At the r2SCAN level, Co2Cu3Pt3 (Pm) shows a V/N of 13.1 Å^3/atom.